Formula; Space group; System; Method; Remark; Result
tetragonal PdAuIn₂; P4/mmm, no. 123; under 10 GPa pressure; WC+SOC; -; "mean density of states in a window of roughly ±0.2 eV centred on EF 0.248 states/eV per atom; average Fermi velocity 10.87 10⁵ m/s"
rhombohedral Ba₂BiI; R3̄m, no. 166; -; WC; -; calculated energy band gap 0.9 eV
orthorhombic silver indium diselenide; -; (010) surface plane, 17.1 Å thick film; PBEsol+D3; -; surface electron affinity (EA) 4.8 eV
orthorhombic Y₆CoNi; Pmc2₁, no. 26; -; r2SCAN meta-GGA; -; "logarithmic volume derivative of the magnetic moment 3.27; bulk modulus (K) 51.7 GPa"
trigonal LaGa₂Ge₂; P3̄m1, no. 164; -; r2SCAN meta-GGA; -; resistivity ρ at 300 K 44 μΩ-cm
hexagonal Y₃Mg₃RhPd₂; P6̄2m, no. 189; -; r2SCAN meta-GGA; -; "λ at the reflectance dip 510 nm; R at the reflectance dip 45 %"
hexagonal ZrOsGe; P6̄2m, no. 189; -; r2SCAN meta-GGA; -; "ρ_calc 11.79 g/cm3; ΔE vs. competing phases 21 meV per atom; cohesive energy per atom 6.58 eV/atom; electronic DOS g(EF) 0.44 per eV per atom"
monoclinic Al₃PAsSb; Cm, no. 8; under +6.75% shear between [010] and [001]; DFT-LDA; -; "strain energy per atom 13.64 meV per atom; shear component of the stress tensor 2.737 GPa"
monoclinic CsCeCuI₆; C2, no. 5; -; r²SCAN+rVV10; -; "Cs-site Vzz -2.47 ×10²¹ V/m²; EFG asymmetry parameter η at the Cs site 0.97; Cs quadrupolar coupling magnitude 0.205 MHz; maximum cesium nuclear quadrupole resonance (NQR) frequency 0.039 MHz; Cu-site Vzz 1.39 ×10²¹ V/m²; EFG asymmetry parameter η at the Cu site 0.64"
Ba4Sr2Ca3; C2/m; (010) surface, 9.3 Å film; DFT (PBEsol); -; mean density of states in a window of roughly ±0.2 eV centred on EF 1.577 states/eV per atom
orthorhombic CsAgO₂; Cmcm, no. 63; -; r2SCAN meta-GGA; -; "E_hull 0.0 meV per atom; cohesive energy per atom 3.07 eV/atom; ρ_calc 4.68 g/cm3"
HfZn₂/4H-SiC(0001̄) interface; -; -; r²SCAN with HSE06 band edges; this method failed its lab check; "n-type barrier height 1.08 eV; p-type barrier height 2.06 eV"
tetragonal LiTlS₂; I4̄2d, no. 122; -; HSE06 hybrid DFT; -; "calculated direct gap Eg^dir 2.17 eV; calculated band gap in the presence of spin-orbit coupling 2.15 eV; calculated smallest same-k valence-to-conduction gap with SOC 2.15 eV"
hexagonal La₃AuSiSe₇; P6₃, no. 173; -; r²SCAN+rVV10 shifted to the HSE06 gap; -; "refractive index extrapolated to infinite wavelength 2.79; clamped-ion dielectric permittivity ε(∞) 7.76; index of refraction n for 589 nm light 3.05; long-wavelength Δn 0.093; double refraction for 589 nm light 0.127; photon energy at which the direct absorption coefficient reaches 1 μm⁻¹ 2.67 eV"
Nd2GeB2O8; Pbcn; -; r2SCAN meta-GGA; 4f levels left out; "E_hull 0.0 meV per atom; ρ_calc 5.79 g/cm3"
Hf4CoCu; P4/mmm; -; r2SCAN meta-GGA; -; "ρλ product along the least favorable axis 26.9 ×10⁻¹⁶ Ω m²; spin polarization of the current 6 %"